Calculated properties

1. Nb2MnS4Se2 (#156), Hf-on-Nb substitution (site 2 of 2), 1 in 8: rVV10 (remark: not the ground state) near-Fermi-level density of states (DOS, window half-width ≈ 0.4 eV) 0.593 states/eV per atom, spin polarization near E_F -8.77 %, total magnetization of the cell 14.24 μ_B, highest spin magnetic moment among all atomic sites 2.780 μ_B
2. Al4Ni3Rh (#123), Co-on-Ni substitution (site 1 of 2), 1 in 12: HSE06 near-Fermi-level density of states (DOS, window half-width ≈ 0.4 eV) 0.339 states/eV per atom
3. AgPd2Hf (#123), Zr-on-Hf substitution, 1 in 8: r²SCAN+SOC near-Fermi-level density of states (DOS, window half-width ≈ 0.4 eV) 0.338 states/eV per atom
4. Au2CaSr2 (#127), Sc-on-Ca substitution, 1 in 6: HSE06 near-Fermi-level density of states (DOS, window half-width ≈ 0.4 eV) 0.526 states/eV per atom
5. Ga2In2Au7 (#12), -1.5% biaxial strain in the (001) plane: r2SCAN near-Fermi-level density of states (DOS, window half-width ≈ 0.4 eV) 0.285 states/eV per atom
6. C14 TaCo2 (P63/mmc), +4.5% uniaxial strain along [11-20], other dimensions held: LDA near-Fermi-level density of states (DOS, window half-width ≈ 0.4 eV) 1.511 states/eV per atom
7. AlOsMoLi (#216), neutral Mo on the Os site, 32-atom cell: r2SCAN near-Fermi-level density of states (DOS, window half-width ≈ 0.4 eV) 0.352 states/eV per atom
8. ZrTe2Se (#11): LDA near-Fermi-level density of states (DOS, window half-width ≈ 0.4 eV) 0.237 states/eV per atom
9. Sc5Cu2 (C2/c), neutral Cu-on-Sc antisite (next to 2 Cu), 28-atom cell: HSE06 near-Fermi-level density of states (DOS, window half-width ≈ 0.4 eV) 0.610 states/eV per atom
10. Pd2Mo2GeSi (#26): HSE06 near-Fermi-level density of states (DOS, window half-width ≈ 0.4 eV) 0.466 states/eV per atom
11. TaV2Nb2Si10 (I4/mmm), at 5 GPa: OFR2 near-Fermi-level density of states (DOS, window half-width ≈ 0.4 eV) 0.363 states/eV per atom
12. SnNi6Sb (#187), 1 + 1 superlattice: r2SCAN near-Fermi-level density of states (DOS, window half-width ≈ 0.4 eV) 0.742 states/eV per atom